- Re3FePdNi3 in P4mm: HSE06 (remark: doubtful) unit cell volume 102.7 Å³, number of formula units Z 1
- Nb3N in Pnma: LDA unit cell volume 232.0 Å³, number of atoms in the cell 16, volume per atom 14.50 Å³
- KRbMgZn2Se4 in Cm: r2SCAN unit cell volume (18 atoms) 466.9 Å³
- HfW2VO8 in C222: PBEsol unit cell volume 267.2 Å³, number of formula units Z 2